Q: What does SevenNet-0 (machine-learned potential) give for Sr2In2O5 [C2/m]?
A: The unit cell volume (18 atoms) is 275.7 Å³.

Q: What does r2SCAN meta-GGA give for SrAgP [P63/mmc]?
A: The cell volume (6 atoms) is 140.0 Å³ and the volume per atom is 23.33 Å³.

Task: estimate the r²SCAN+rVV10 result for AgCu2PTe4 [I-42m].
Answer: cell volume (16 atoms) 425.3 Å³

Q: What does RPBE+D3 give for MgCdZn2Se4 [Pm]?
A: The unit cell volume is 201.8 Å³ and the number of formula units Z is 1.

Task: estimate the HISS result for Ca4Zn2Ni3Ru [Cm].
Answer: unit cell volume (Z = 2) 388.6 Å³

Task: estimate the r2SCAN meta-GGA result for Mg3Zn2F10 [C2/m].
Answer: conventional cell volume 341.7 Å³ and number of formula units Z 2

Q: What does r2SCAN meta-GGA give for Zn3Hg3Se5Te [C2/m]?
A: The unit cell volume (24 atoms) is 552.6 Å³.

Q: What does r2SCAN meta-GGA give for defect chalcopyrite cadmium indium telluride [I-4]?
A: The unit cell volume (14 atoms) is 509.0 Å³.